Computed values

Q: What does r²SCAN give for orthorhombic Pt2Cu2Au [Cmmm]?
A: The ΔE_hull is 103 meV/atom, the E_coh per atom is 4.56 eV/atom, the N(EF) is 0.59 per eV per atom, the band-structure Sommerfeld coefficient γ_band is 6.95 mJ/(mol K²), the mass density is 16.31 g/cc and the formation energy per atom including spin-orbit coupling is -0.041 eV/atom.

Q: What does r²SCAN give for Mg3ZrAg2 [P4/mmm]?
A: The ΔE_hull is 35 meV/atom, the E_coh per atom is 2.88 eV/atom, the N(EF) is 0.43 per eV per atom, the band-structure Sommerfeld coefficient γ_band is 6.06 mJ/(mol K²) and the mass density is 5.38 g/cc.

Task: estimate the r²SCAN result for orthorhombic CaNi5As3 [Cmcm].
Answer: ΔE_hull 0.0 meV/atom, E_coh per atom 4.31 eV/atom, N(EF) 0.48 per eV per atom, band-structure Sommerfeld coefficient γ_band 10.26 mJ/(mol K²) and mass density 7.11 g/cc

Q: What does r²SCAN give for monoclinic Cu2In2Sn [C2/c]?
A: The ΔE_hull is 98 meV/atom, the E_coh per atom is 3.12 eV/atom, the N(EF) is 0.31 per eV per atom, the band-structure Sommerfeld coefficient γ_band is 3.60 mJ/(mol K²), the mass density is 7.83 g/cc and the formation energy per atom including spin-orbit coupling is 0.049 eV/atom.